Computed values

- SrZnO2 (Pnma): HSE06 hybrid DFT volume of the conventional unit cell 220.8 Å³, number of formula units Z 4
- orthorhombic Hf3HF11 (Iba2): r2SCAN meta-GGA volume of the conventional unit cell 738.6 Å³, number of formula units Z 4
- trigonal MgGe2TeSe2 (P-3m1): r²SCAN+rVV10 volume of the conventional unit cell (6 atoms) 138.5 Å³
- In4AlN5 (Cm): r²SCAN+D3(BJ) volume of the conventional unit cell (20 atoms) 285.5 Å³
- tetragonal Fe2CoPdN (P4/mmm): r2SCAN meta-GGA volume of the conventional unit cell 55.80 Å³, number of formula units Z 1
- kamiokite (Fe2Mo3O8): r²SCANh volume of the conventional unit cell 287.0 Å³, number of formula units Z 2
- Sn2P2Se6 (P21/c): MS2 volume of the conventional unit cell 521.4 Å³, number of atoms in the cell 20
- cubic vanadium (Im-3m): DFT-LDA volume of the conventional unit cell (2 atoms) 25.20 Å³
- rock-salt tantalum carbide: TPSS volume of the conventional unit cell 89.49 Å³, number of formula units Z 4
- orthorhombic TlInZnSiTe4 (I222): r2SCAN meta-GGA volume of the conventional unit cell (Z = 2) 495.1 Å³
- hexagonal Be3CoN3 (P6_3/mmc): r2SCAN meta-GGA volume of the conventional unit cell (14 atoms) 99.26 Å³
- hexagonal ScCu3 (P6_3/mmc): HSE06 hybrid DFT volume of the conventional unit cell (8 atoms) 117.8 Å³